HfMn$_3$CuZn (space group R3m, #160)
functional: vdW-DF2
formation enthalpy: -0.03 eV per atom

MoRh$_5$Ga$_4$ (space group P4/mmm, #123)
functional: DFT (r2SCAN)
formation enthalpy: -0.60 eV per atom

InGaAlSb$_3$ (space group Cm, #8)
functional: MACE-MPA-0 (machine-learned potential)
formation enthalpy: -0.14 eV per atom

LiFeF$_4$ (space group C2/c, #15)
functional: r2SCAN+U
formation enthalpy: -2.81 eV per atom